First-principles data

r2SCAN+U gives Li2NiFe2O5 in C2/m, no. 12 a density of 4.82 g/cm³ and an energy above competing phases of 17 meV/atom.